Simulation summary

Q: What does r2SCAN+rVV10 give for InGaTe (P21/m)?
A: The total magnetic moment is 0.00 μB per formula unit.

Task: estimate the PBEsol+SOC result for Cu₂Si₂U (P4/nmm) (remark: another spin order may be lower).
Answer: total magnetic moment 1.81 μB per formula unit

Q: What does DFT (r2SCAN) give for Co₅Ru (Cmmm) (remark: another spin order may be lower)?
A: The total magnetic moment is 10.90 μB per formula unit.

Q: What does r2SCAN+U give for Y3MoO7 (C2221) (remark: the magnetic order is undecided)?
A: The total magnetic moment is 1.00 μB per formula unit.

Q: What does DFT (r2SCAN) give for Cr₂Ga (I4/mmm)?
A: The total magnetic moment is 0.00 μB per formula unit.

Q: What does DFT (r2SCAN) give for Al₄Co₃Ni₂Ru₃ (P2/m) (remark: another spin order may be lower)?
A: The total magnetic moment is 3.77 μB per formula unit.

Task: estimate the DFT (r2SCAN) result for Al₆BFe₁₀ (P3̄1m).
Answer: total magnetic moment 23.21 μB per formula unit

Task: estimate the DFT (r2SCAN) result for B₄Li₇Ni₂Rh₅ (Amm2).
Answer: total magnetic moment 0.00 μB per formula unit

Task: estimate the hybrid DFT (HSE06) result for NaSr2As (R-3m).
Answer: total magnetic moment 0.00 μB per formula unit

Task: estimate the DFT (r2SCAN) result for Hf5Ti2B2 (Cmc21).
Answer: total magnetic moment 0.00 μB per formula unit

Q: What does DFT (r2SCAN) give for CFe₂MgRu (P4/mmm)?
A: The total magnetic moment is 0.00 μB per formula unit.

Q: What does HSE03 give for CoHg₄Y₅ (P4/mmm) (remark: another spin order may be lower)?
A: The total magnetic moment is 0.72 μB per formula unit.

Q: What does DFT (r2SCAN) give for C15 Ir₂Np?
A: The total magnetic moment is 3.58 μB per formula unit.

Task: estimate the r2SCAN+rVV10 result for NiPtBi (P-3m1).
Answer: total magnetic moment 0.37 μB per formula unit

Task: estimate the DFT (r2SCAN) result for B₃GeO₇Rb (Pna2₁).
Answer: total magnetic moment 0.00 μB per formula unit

Q: What does hybrid DFT (HSE06) give for BCuN₈Si₄Zn₂ (Pmn2₁)?
A: The total magnetic moment is 0.00 μB per formula unit.

Task: estimate the DFT (r2SCAN) result for BiLiRhSc (F4̄3m).
Answer: total magnetic moment 0.00 μB per formula unit

Q: What does DFT (r2SCAN) give for AgGaS₃Zn (I4̄2d)?
A: The total magnetic moment is 0.00 μB per formula unit.

Q: What does HSE12 give for Br₂ClTi (Ama2)?
A: The total magnetic moment is 0.25 μB per formula unit.

Q: What does DFT (LDA) give for BiMn₂Sb (P6̄m2)?
A: The total magnetic moment is 6.97 μB per formula unit.

Task: estimate the r2SCANh result for Ga16Ge8TeS7 (I-4).
Answer: total magnetic moment 0.00 μB per formula unit

Q: What does DFT (r2SCAN) give for HfMg₇Pr₂₄ (P4/mmm) (remark: 4f moments left out)?
A: The total magnetic moment is 0.00 μB per formula unit.

Q: What does r2SCAN+rVV10 give for CsTlSO4 (P-3m1)?
A: The total magnetic moment is 0.00 μB per formula unit.

Q: What does DFT-PBEsol give for Au₃GdLi₂ (P4/mmm) (remark: another spin order may be lower)?
A: The total magnetic moment is 7.16 μB per formula unit.